Simulation summary

tetragonal Mn₂FeRu (I4/mmm) / r2SCAN + SOC / Fe orbital moment for magnetization along the a axis: 0.057 μB
HfTaGa (Ima2) / r2SCAN / real relative permittivity (n² − k²) at 633 nm: 3.9 / absorptive part ε_2 of the complex permittivity for 633 nm light: 19